Calculated properties

| Compound | Space group | Functional | Volume of the unit cell [Å³] | Number of atoms in the cell |
|---|---|---|---|---|
| Y2Ni6Ga | C2/m, monoclinic | DFT (r2SCAN) | 259.7 | 18 |